Calculated properties

* MoCs2OBr5 (#107), (001) biaxial strain, ε = -1.5%: r²SCAN lowest optical phonon at the zone centre (negative if imaginary) 14.04 cm⁻¹
* Cu2TeS2 (#12): r²SCAN+rVV10 net magnetic moment 0.00 μB per atom
* Rb2CrNp2S6 (C2/m): HSE06 theoretical gap of one spin 3.65 eV
* CdHgTe2 (#31), Cd_i: r²SCAN+rVV10 with HSE06 band edges (remark: further charges may be stable) unpaired electrons (charge +2) 0.00, unpaired electrons (charge +1) 1